First-principles data

SrPd2(100) [Fd-3m]/MgS(100) [Fm-3m] junction by r2SCAN+rVV10 (remark: this method failed a lab check: work of separation) → W_sep 1.05 J m-2
RaSr3Co4O12 (radium strontium cobalt oxide) in P1 by hybrid DFT (HSE06) → computed smallest direct gap 2.77 eV, computed band gap including spin-orbit coupling 2.71 eV
AtBa2P in R-3m by r2SCAN+rVV10 → energy above the convex hull 0.0 meV/atom, D_calc 5.21 g/cm³, formation enthalpy with spin-orbit coupling -1.555 eV/atom
Ta3FeN (tantalum iron nitride) in Cmcm by DFT (r2SCAN) → electronic DOS at the Fermi energy 0.57 per eV per atom